Simulation summary

| Formula | Space group | System | Functional | Remark | Surface energy [J/m2] |
|---|---|---|---|---|---|
| orthorhombic MgTi$_4$N$_5$ (magnesium titanium nitride) | Immm | (105) facet | r2SCAN | - | 1.40 |
| tetragonal thallium gallium telluride(301) | I4/mcm | - | r2SCAN | - | 0.23 |
| trigonal intermetallic Ni$_2$Au$_3$CuSn$_6$(11-20) | P-31m | 10.7 Å thick film | vdW-DF-cx | doubtful: it includes the strain energy of another functional's geometry | 1.08 |
| Sb2As2Te5S | R3m | (0001) surface | r²SCAN+rVV10 | - | 0.17 |
| antifluorite rubidium telluride(111) | - | - | r2SCAN | - | 0.14 |
| BaSr2BiF4 | P4/mmm | (101) surface | r2SCAN | - | 0.37 |
| orthorhombic intermetallic WMo$_2$Ni$_3$Pd$_3$(001) | Pmmn | ISPIN = 1 | r2SCAN | - | 2.11 |
| orthorhombic Na$_3$NiH$_5$ (sodium nickel hydride) | Cmcm | (111) facet, Na-terminated, with Na and 2 H beneath | r2SCAN | - | 0.42 |
| cubic CdMn$_4$Se$_8$ (cadmium manganese selenide) | F-43m | (311) facet | r2SCAN | - | 0.33 |
| hexagonal intermetallic LaIr$_3$Ga$_2$(11-21) | P6/mmm | - | r2SCAN | - | 1.62 |
| tetragonal intermetallic CaLaZn(100) | I4mm | 3.6 Å thick film | PBEsol | - | 0.95 |
| monoclinic Ge$_2$WO$_2$F$_6$(001) | Pc | - | r²SCAN+rVV10 | perhaps lowered by a distortion | 0.41 |
| orthorhombic Sc$_3$GeTe$_2$(010) | Fddd | 8.5 Å thick film | r²SCAN+SOC | doubtful: it includes the strain energy of another functional's geometry | 0.59 |
| orthorhombic perovskite CeMnO$_3$(100) | - | - | r2SCAN | - | 0.98 |
| cubic NiAsSe(210) | P2$_1$3 | terminated by half a layer of Ni, with AsSe beneath | r2SCAN | - | 0.70 |
| orthorhombic intermetallic HfPtCu(001) | Cmcm | - | r2SCAN | - | 1.97 |
| BiIn2GaS6 | P21/m | (10-1) surface, ending in S (out of InS) over In (out of InS) and S | r²SCAN+rVV10 | - | 0.44 |
| monoclinic K$_4$Fe$_2$O$_5$ (potassium iron oxide) | P2$_1$/c | (100) facet, K-terminated, with O beneath | r²SCAN+U | - | 0.40 |
| monoclinic YSb$_3$S$_6$(100) | P2$_1$/m | - | r²SCAN+rVV10 | - | 0.30 |
| monoclinic BaSF(111) | C2/m | SF-terminated, with 2 Ba beneath | r2SCAN | - | 0.38 |
| antiperovskite Sc3InN | Pm-3m | (210) surface | r2SCAN | - | 1.85 |
| tetragonal AcHg$_2$O (actinium mercury oxide) | P4/nmm | (001) facet | r2SCAN | - | 0.42 |
| trigonal MgSb$_4$Te$_7$(10-12) | P-3m1 | - | r2SCAN | - | 0.31 |
| monoclinic Sr$_2$ZnPAs(100) | P2$_1$/m | 21.1 Å thick film | SOGGA | doubtful: it includes the strain energy of another functional's geometry | 0.43 |
| hexagonal CsHoTe$_2$ (cesium holmium telluride) | P6$_3$/mmc | (0001) facet | r²SCAN+rVV10 | - | 0.47 |
| Sr2Ru3O10 | C2/m | (111) surface | r²SCAN+rVV10 | - | 0.85 |
| orthorhombic ZnGaON(010) | Pmc2$_1$ | O-terminated, with Ga beneath | r2SCAN | - | 1.30 |
| tetragonal intermetallic Sc$_2$PdAl$_8$(001) | P4/mmm | - | LDA | - | 1.52 |
| SrRhIrGa₂ | I4̄m2, No. 119 | (001)-oriented surface, top layer a half-occupied layer of Sr, then Ga | r2SCAN | - | 1.09 |
| orthorhombic YGe$_3$ (yttrium germanide) | Cmcm | (100) facet, 10.0 Å thick film | vdW-DF3-opt1 | doubtful: it includes the strain energy of another functional's geometry | 1.38 |
| orthorhombic Hf$_2$Pd$_3$P$_3$ (hafnium palladium phosphide) | Pnma | (201) facet | r2SCAN | - | 1.37 |
| Hf3ZrNb2Al2 | P-6m2 | (10-11) surface | r2SCAN | - | 1.80 |